Q: What does PET-OMat, harmonic, on a structure that the potential relaxed and DFT didn't give for CaMnHf₂Se₆ [C2/m]?
A: The upper edge divided by lower edge of the lowest-frequency gap in the phonon spectrum computed with a machine-learning force field (1 without a gap) is 1, the vibrational zero-point energy calculated with a machine learning force field is 23.4 meV per atom and the MLIP vibrational entropy S_vib at 298 K is 408 J/(mol K).

Q: What does a learned potential, harmonic, on a structure that the potential relaxed and DFT didn't give for silicon diphosphate (SiP2O7) [C2/c]?
A: The upper edge divided by lower edge of the lowest-frequency gap in the phonon spectrum computed with a machine-learning force field (1 without a gap) is 1.05, the vibrational zero-point energy calculated with a machine learning force field is 112.3 meV per atom and the MLIP vibrational entropy S_vib at 298 K is 105 J/(mol K).